| Crystal | Space group | Case | Theory | Remark | Result |
|---|---|---|---|---|---|
| glassy (Ge0.4Zr0.4Hf0.2)O2 | - | - | r2SCAN+rVV10 | a learned potential made the glass | vibrational entropy at 300 K 2.27 k_B per atom; phonon zero-point energy 72.5 meV per atom |
| CrCo4Ga3 | No. 123 | at 12 GPa | PBEsol+DMFT | - | Sommerfeld coefficient 48.112 mJ/(mol K²) |
| Co3Ni4 | No. 139 | +0.8% uniaxial strain along [001] | PBEsol+DMFT | - | Sommerfeld coefficient 137.76 mJ/(mol K²) |
| Mn6RhPt | No. 123 | - | r²SCAN | - | energy above the convex hull 14 meV per atom; cohesive energy 4.20 eV atom⁻¹; N(EF) 0.38 per eV per atom; band-structure Sommerfeld coefficient γ_band 7.28 mJ/(mol K²); mass density 9.18 g cm⁻³; ΔHf (incl. SOC) -0.388 eV atom⁻¹ |
| amorphous Sn29In28Al25Ga18 oxide | - | - | r2SCAN+rVV10 | a learned potential made the glass | vibrational entropy at 300 K 2.27 k_B per atom; phonon zero-point energy 72.1 meV per atom |
| HfZrNi2Cu2In2 | No. 115 | - | r²SCAN | - | energy above the convex hull 9 meV per atom; cohesive energy 4.60 eV atom⁻¹; N(EF) 0.38 per eV per atom; band-structure Sommerfeld coefficient γ_band 7.20 mJ/(mol K²); mass density 9.86 g cm⁻³; ΔHf (incl. SOC) -0.362 eV atom⁻¹ |
| CoTeI | No. 59 | +2.4% uniaxial strain along [100] | PBEsol+DMFT | - | Sommerfeld coefficient 3.831 mJ/(mol K²) |
| Ru6Ge2Si | No. 189 | - | PBEsol+DMFT | - | Sommerfeld coefficient 35.991 mJ/(mol K²) |